Calculated properties

Within r2SCAN meta-GGA, a dilute Cu solute in Mg5Pd2 (P63/mmc) (remark: it replaces Pd) is found to have a heat of solution at saturation of 0.06 eV and a change of volume of -2.4 Å³ per solute atom. Within r2SCAN meta-GGA, an isolated Cu impurity in tetragonal As1 Ta1 (I41md, No. 109) (remark: it replaces Ta) is found to have a heat of solution at saturation of 2.31 eV and a change of volume of 1.3 Å³ per solute atom. Within r2SCAN meta-GGA, a dilute C solute on Si's site in TiGeSi (C2/c) is found to have a heat of solution at saturation of 3.89 eV. Within r2SCAN meta-GGA, an isolated Zn impurity in orthorhombic Co1 P1 W1 (Pnma, No. 62) (remark: it replaces W) is found to have a heat of solution at saturation of 0.75 eV and a change of volume of -0.2 Å³ per solute atom. A dilute Ba solute in Pt5Se4 (P21/c) was studied in r2SCAN meta-GGA (remark: it replaces Se), where its heat of solution at saturation equals 3.33 eV and its change of volume equals 18.4 Å³ per solute atom. A dilute V solute in Cu2Sb-type MnAlGe (P4/nmm) was studied in r2SCAN meta-GGA (remark: it replaces Mn), where its heat of solution at saturation equals 0.06 eV, its change of volume equals 4.0 Å³ per solute atom and its solute moment equals 0.9 μB. An isolated Ir impurity in monoclinic Te4 Ti3 (C2/m, No. 12) was studied in r²SCAN+rVV10 (remark: it replaces Te), where its heat of solution at saturation equals 1.99 eV and its change of volume equals -13.1 Å³ per solute atom. An isolated Mo impurity in orthorhombic C1 Ge1 V3 (Cmcm, No. 63) was studied in r2SCAN meta-GGA (remark: it replaces V), where its heat of solution at saturation equals 0.53 eV and its change of volume equals 2.6 Å³ per solute atom. An isolated As impurity in cubic Sc3In was studied in r2SCAN meta-GGA (remark: it replaces In), where its heat of solution at saturation equals 1.18 eV and its change of volume equals -9.7 Å³ per solute atom. Within r2SCAN meta-GGA, a dilute Au solute in Pt7Cu (Fm-3m) (remark: it replaces Cu) is found to have a heat of solution at saturation of 0.21 eV and a change of volume of 5.3 Å³ per solute atom. Within r2SCAN meta-GGA, the dilute point defect B(Ge) in orthorhombic MnCoGe is found to have a heat of solution at saturation of 1.00 eV, a change of volume of -10.6 Å³ per solute atom and a solute moment of -0.2 μB. Within r2SCAN meta-GGA, an isolated Sb impurity in orthorhombic As1 Er1 Pd1 (Pnma, No. 62) (remark: it replaces As) is found to have a heat of solution at saturation of 0.64 eV and a change of volume of 8.7 Å³ per solute atom. Within r2SCAN meta-GGA, a dilute Pt solute in CsCl-type RuSi (Pm-3m) (remark: it replaces Ru) is found to have a heat of solution at saturation of 1.54 eV and a change of volume of 4.3 Å³ per solute atom. Within r2SCAN meta-GGA, an isolated Y impurity in tetragonal Mn2 Ti1 V1 (P4/mmm, No. 123) (remark: it replaces Ti) is found to have a heat of solution at saturation of 1.92 eV, a change of volume of 38.6 Å³ per solute atom and a solute moment of -0.2 μB. Within r2SCAN meta-GGA, an isolated Fe impurity in orthorhombic Ga3 Zr2 (Fdd2, No. 43) (remark: it replaces Ga) is found to have a heat of solution at saturation of 0.56 eV, a change of volume of -1.7 Å³ per solute atom and a solute moment of 2.8 μB. A dilute Sb solute in ScB12 (Fm-3m) was studied in r2SCAN meta-GGA (remark: it replaces Sc), where its heat of solution at saturation equals 4.15 eV, its change of volume equals 6.1 Å³ per solute atom and its strongest binding with a neighbouring vacancy equals 0.72 eV.